crystal, symmetry, system, functional, result, observed
Hf2NbC2N, P3m1, -, PET-OMAD-S (machine-learned potential), volume per atom 11.6 A^3/atom, -
TlCl, P6_3/mmc, -, "r²SCAN+rVV10, harmonic", "min. optical phonon freq. at Γ (DFT-r2SCAN, neg. if imag.) 39 cm^-1; r2SCAN frequency of the highest-lying Γ phonon before the LO-TO correction 178 cm^-1; lowest r2SCAN vibrational frequency among modes that double the unit cell (negative for an imaginary mode) -12 cm^-1; frequency of the most unstable phonon mode from r2SCAN (negative, or 0 if all modes are stable) -12 cm^-1; maximum phonon frequency (r2SCAN) 185 cm^-1", -
Al3PAs2, P3m1, -2% (10-10) biaxial strain, WC, calculated lowest direct band-gap energy E_dir 2.115 eV, -
BaPbTi2O6, P4mm, -, HSE06, net magnetization 0.00 μ_B/atom, -
TaNbCN, P3m1, -, MACE-MPA-0 (machine-learned potential), modulus of rigidity (Hill average) 139.1 GPa; polycrystalline Young's modulus (Hill) 365.8 GPa; single-crystal elastic constant C11 529.0 GPa; single-crystal elastic constant C12 232.8 GPa; single-crystal elastic constant C13 222.3 GPa; single-crystal elastic constant C33 558.0 GPa, -
CoF3, C2/c, -, r²SCAN+U, maximum local magnetic moment 3.11 Bohr magnetons; magnetisation μ_0M 0.00 T; magnetic energy difference ΔE = E_other − E_FM (lowest-energy other order) -130 meV per magnetic atom, "CoF3 (rhombohedral VF3 type, R-3c): ordered moment 4.4 μB (for Co, neutron diffraction)"
YCu3Al2, Cmmm, -, "phonons alone in r²SCAN, at 300 K", "electron λ_mfp (300 K, r2SCAN) 11.5 nm", -
LiAlH4, P2_1/c, -, PBE0, E_f -0.21 eV per atom, "LiAlH4 (monoclinic, P21/c): formation enthalpy -0.202 eV/atom (298.15 K)"